Calculated properties

crystal, space group, system, functional, remark, result, lab value
CaO₂Zn, Cmcm, -, r²SCAN, -, volume 12.4 Å3/atom, -
B₆Fe₁₂Y, R-3m, -, r²SCAN, -, number of electrons in occupied 4d states per Y atom 2.1; occupied Y 4d band center relative to the Fermi level -2.88 eV; number of electrons in occupied 3d states per Fe atom 6.7; occupied Fe 3d band center relative to the Fermi level -2.91 eV; number of electrons in occupied 2p states per B atom 2.8; occupied B 2p band center relative to the Fermi level -4.23 eV, -
Rb4OSe, P4/mmm, -, LDA, doubtful, εs 10.1, -
"TaSi2 on Si(001), with segregated O", -, -, r²SCAN, -, interface energy per unit area 0.98 J/m², -
Pb₃S₂Se₄Sn₃, P-3m1, +0.75% [1-100] uniaxial strain, PBEsol, -, min. optical phonon freq. at Γ (imag. as negative) 31.06 cm-1, -
FePd₂, P-3m1, -, r²SCAN, -, reflectance trough wavelength 490 nm; reflectance at the dip minimum 58 %, -
In₂Zr, I4₁/amd, -, r2SCAN with the coupling to phonons, -, electronic heat capacity coefficient γel (r2SCAN functional) 2.64 mJ/(mol K²), -
BrH₃NNa, P2₁, -, PBEsol, -, volume 16.3 Å3/atom, -
HLiO, P4/nmm, (0 0 1) facet, r2SCAN+rVV10, -, surface energy per unit area 0.17 J/m², -
FHMg, Pmn2₁, -, HSE06, -, volume 10.6 Å3/atom, -
Sc2RhAu6, C2/m, -, r²SCAN, -, DOS at the Fermi level 0.32 per eV per atom, -
BiCu₂Te₂, P6₃/mmc, -, r2SCAN+rVV10, -, plasma frequency 3.39 eV; √⟨v_F²⟩ 5.66 ×10⁵ m/s; ρλ 25.5 ×10⁻¹⁶ Ω m²; minimum plasma energy ħω_p 3.38 eV; largest principal plasma frequency 3.42 eV; best-axis ρλ 25.0 ×10⁻¹⁶ Ω m², -
BaCaI₄, Cmmm, -, r²SCAN, -, lattice constant a 11.00 Å; lattice constant b 11.02 Å; cell parameter along the c axis 4.910 Å; ρ_calc 3.822 g/cc; average nearest-neighbor distance ⟨dNN⟩ 3.201 Å; mean bond length at the Ba site for 6-fold coordination 3.432 Å, -
Ba₂PtRh, R3m, -, r2SCAN+rVV10, -, intensity reflection coefficient at 450 nm 43 %; intensity reflection coefficient at 550 nm 42 %; intensity reflection coefficient at 633 nm 44 %; intensity reflection coefficient at 650 nm 46 %, -
AlAs₃In₂, I-4m2, Cr on the In site, r2SCAN+rVV10 with HSE06 band edges, -, "zero-phonon transition energy for hole capture by the q = -1 defect 0.88 eV; relaxation energy E_rel (hole capture, initial charge -1) 0.14 eV; mean phonon energy ħω for hole capture at q = -1 22 meV; lower bound on the electron–phonon coupling strength (Huang–Rhys S) for hole capture at defect charge -1 6.2; classical barrier height Eb for nonradiative h⁺ capture at q = -1 0.97 eV; PL band maximum ħω_max for radiative capture of a VBM hole in charge state -1 0.74 eV", -
Ba₂O₆TaV, I4/mmm, -, r2SCAN+U shifted to the HSE06 gap, -, index of refraction at 589 nm for light polarized perpendicular to the c-axis 2.23; refractive index n in the crystallographic c direction at λ = 589 nm 2.20, -
Br₃ClSn, Cc, -, B1WC, -, calculated band gap 2.71 eV, -
FeNi₃O₂₄P₆Sn₂, R3, -, r2SCAN+U, -, Vzz(Fe) 3.43 ×10²¹ V/m²; Fe-site field-gradient asymmetry parameter 0.00, -
MgMn₅O₂₄P₆Ti, P1, -, r2SCAN+U, -, μ_0M_s 0.13 T, -
Cs₂NaCmF₆, Fm-3m, -, r²SCAN, -, total magnetic moment 7 μB per formula unit; μ_0M_s 0.42 T, -
Fe3Ni8, C2/m, -, SevenNet-0 (machine-learned potential), -, ΔEf -0.06 eV/atom, -
CoSb₃, Im-3, -, vdW-DF3-opt2, -, calculated minimum direct band gap 0.15 eV, band gap 0.23 eV (skutterudite)
AuIn, P6₃/mmc, -, r²SCAN, -, bulk modulus B0 86 GPa, -
Y4SbAs2P, P2/m, -, r2SCAN+rVV10, -, intensity reflection coefficient at 450 nm 34 %; intensity reflection coefficient at 550 nm 35 %; intensity reflection coefficient at 633 nm 37 %; intensity reflection coefficient at 650 nm 37 %, -